Calculated properties

According to DFT-r2SCAN, trigonal Ti₃MnC₂As₂ (space group P3m1) has an average interband dielectric loss factor ε″ over the 800–2500 nm band of 35. At the DFT-r2SCAN level, Fe2Rh (space group P4/mmm) shows an average interband dielectric loss factor ε″ over the 800–2500 nm band of 37. According to r2SCAN+rVV10, monoclinic Ag₃ThI₂Br₆ (space group C2/m) has an average interband dielectric loss factor ε″ over the 800–2500 nm band of 2.3. According to DFT-r2SCAN, monoclinic ZrZnIn (space group C2/m) has an average interband dielectric loss factor ε″ over the 800–2500 nm band of 27.